First-principles data

| Compound | Symmetry | Case | Theory | Remark | Result |
|---|---|---|---|---|---|
| Ca3LaRhO6 | R-3c | - | DFT (r2SCAN) | - | La 5d orbital occupancy per atom 1.4; centre of gravity of the occupied La 5d states with respect to the top of the valence band -3.65 eV; La 4f orbital occupancy per atom 0.3; centre of gravity of the occupied La 4f states with respect to the top of the valence band -2.56 eV; Rh 4d orbital occupancy per atom 7.3; centre of gravity of the occupied Rh 4d states with respect to the top of the valence band -2.71 eV |
| CuMnP2S6 | C2 | - | r²SCAN+rVV10 | - | K_0 33 GPa |
| Rb2Li2ThO4 | C2/m | - | DFT (r2SCAN) | - | Rb 4p orbital occupancy per atom 5.9; centre of gravity of the occupied Rb 4p states with respect to the top of the valence band -10.38 eV; Th 6d orbital occupancy per atom 1.5; centre of gravity of the occupied Th 6d states with respect to the top of the valence band -2.08 eV; Th 5f orbital occupancy per atom 0.7; centre of gravity of the occupied Th 5f states with respect to the top of the valence band -0.97 eV |
| Fe3Co4 | I4/mmm | (105) surface | DFT (r2SCAN) | - | vacuum work function 4.57 eV |
| In2USnSe4 | P2/m | - | r²SCAN+rVV10 | - | net spin moment 0.00 Bohr magnetons per atom |
| EuCo3O6 | C2/m | - | r²SCAN+U | - | O 2p orbital occupancy per atom 4.9; occupied O 2p band center relative to the Fermi level -3.45 eV |
| Ba5LaTe6 | C2/m | - | r²SCAN+rVV10 | - | PDOS(E_F) of barium 5d orbitals per eV per atom of Ba 0.41; PDOS(E_F) of lanthanum 5d orbitals per eV per atom of La 0.73; PDOS(E_F) of lanthanum 4f orbitals per eV per atom of La 0.12; PDOS(E_F) of tellurium 5s orbitals per eV per atom of Te 0.001; PDOS(E_F) of tellurium 5p orbitals per eV per atom of Te 0.028 |
| C12H12N2Te2 | P-1 | +1.5% uniaxial strain along [001] | r²SCAN+D3(BJ) | - | electron band mass 1.17 m0 |
| SrGaAl3 | I4mm | - | DFT (r2SCAN) | - | elastic constant C11 101 GPa; elastic constant C12 34.5 GPa; elastic constant C13 33.7 GPa; elastic constant C33 129 GPa; elastic constant C44 37.3 GPa; elastic constant C66 38.5 GPa |
| Ge0.17Te0.83 glass | - | - | r²SCAN+D3 | a learned potential made the glass | ΔE_form 0.078 eV per atom |
| Ba2ZnSb2 | Ibam | - | phonons at Γ and the response to a field (r²SCAN) | - | static relative permittivity supplied to AMSET 19.1; effective polar optical phonon energy 17 meV |
| C2/c Y2GeO5(20-1) on R-3m RbErO2(0001) | - | - | r²SCAN+rVV10 | - | W_sep 0.191 J m⁻²; shortest interatomic distance across the interface 3.08 Å; interface dipole 0.869 eV |
| YO | Pmmn | - | DFT (r2SCAN) | - | interstitial electron count per f.u. 0.05 |
| Zr3BTe | Cmcm | - | DFT (r2SCAN) | - | PDOS(E_F) of zirconium 4d orbitals per eV per atom of Zr 0.54; PDOS(E_F) of boron 2p orbitals per eV per atom of B 0.12; PDOS(E_F) of tellurium 5s orbitals per eV per atom of Te 0.008; PDOS(E_F) of tellurium 5p orbitals per eV per atom of Te 0.052 |
| SrGaAlTe4 | P4/nbm | conduction electrons | HSE06+SOC | - | Seebeck coefficient at 900 K and a carrier concentration of 1e+18 cm⁻³ -468 μV K⁻¹; Seebeck coefficient at 900 K and a carrier concentration of 1e+19 cm⁻³ -275 μV K⁻¹; Seebeck coefficient at 900 K and a carrier concentration of 1e+20 cm⁻³ -119 μV K⁻¹ |
| Y5Mn2Te2 | Cmcm | - | r²SCAN+rVV10 | - | maximum integrated spin magnetization within an atomic sphere 3.53 Bohr magnetons |